First-principles data

the neutral VV center in 3C-SiC with three Sn cap atoms under (+2, +2, +2)% strain was studied in PBE, where its zero-phonon line equals 1.233 eV, its Huang-Rhys factor S equals 0.892 and its Stark dipole along z equals -4.18 D.